{"compound": "sodium calcium iridium chloride (Na2CaIrCl8)", "space_group": "P2/m", "method": "r2SCAN+rVV10", "magnetic moment [μB per atom]": 0.0}
{"compound": "manganese metasilicate", "space_group": "P2_1/c", "method": "BLYP", "remark": "in its own antiferromagnetic order", "magnetic moment [μB per atom]": 0.0}